Computed values

## PuGaSn (space group P6/mmm)
PBEsol results
remark: another spin order may be lower
magnetic moment: 5.57 μB per formula unit

## HfS6Zr (space group Pm, monoclinic)
rev-vdW-DF2 results
magnetic moment: 0.00 μB per formula unit

## CoF7Na2Sc (space group C2/m, monoclinic)
PBE+U results
magnetic moment: 0.00 μB per formula unit

## CoPt3 (space group Pm-3m, cubic)
TM results
magnetic moment: 2.77 μB per formula unit

## hexagonal FeGe
r2SCAN results
remark: other calculations of this phase find no net moment
magnetic moment: 2.28 μB per formula unit

## Co4Fe8GeSi3 (space group P-43m, cubic)
HSE06 results
remark: another spin order may be lower
magnetic moment: 26.69 μB per formula unit

## KSe2Ti (space group R3m, rhombohedral)
PBE results
remark: another spin order may be lower
magnetic moment: 0.91 μB per formula unit

## Ni7O8 (space group C2/m, monoclinic)
r2SCAN+U results
magnetic moment: 4.00 μB per formula unit

## Au4Pd5Sm (space group Cmmm, orthorhombic)
r2SCAN results
remark: 4f moments left out
magnetic moment: 0.00 μB per formula unit

## HfN2V (space group P4/mmm, tetragonal)
AM05 results
remark: doubtful; another spin order may be lower
magnetic moment: 0.51 μB per formula unit

## CaV2O4 (space group I41/amd)
HSE06 results
magnetic moment: 0.00 μB per formula unit

## CrVO4-type InO4V
r2SCANh results
magnetic moment: 0.00 μB per formula unit